Computed values

Crystal, Space group, Case, Theory, Phonon frequency at which cumulative κ_lat reaches 50% of the total [cm^-1], Phonon frequency at which cumulative κ_lat reaches 90% of the total [cm^-1]
rhombohedral Mg2Cr3VS8, R-3m, evaluated at temperature T = 600 K, r²SCAN, 54, 173